Simulation summary

Task: estimate the r2SCAN+U result for CaYNiO4 [I4mm].
Answer: mean atoms-in-molecules (AIM) charge on Ca 1.59 e, mean atoms-in-molecules (AIM) charge on Y 2.21 e, mean atoms-in-molecules (AIM) charge on Ni 1.45 e and mean atoms-in-molecules (AIM) charge on O -1.31 e

Task: estimate the r²SCAN result for D019 Co3Pt.
Answer: mean atoms-in-molecules (AIM) charge on Co 0.30 e and mean atoms-in-molecules (AIM) charge on Pt -0.91 e

Task: estimate the r²SCAN result for Co2RhIr3 [R-3m].
Answer: mean atoms-in-molecules (AIM) charge on Co 0.42 e, mean atoms-in-molecules (AIM) charge on Rh -0.04 e and mean atoms-in-molecules (AIM) charge on Ir -0.27 e

Q: What does r²SCAN give for La4RhGa12 [Im-3m]?
A: The mean atoms-in-molecules (AIM) charge on La is 1.30 e, the mean atoms-in-molecules (AIM) charge on Rh is -0.85 e and the mean atoms-in-molecules (AIM) charge on Ga is -0.36 e.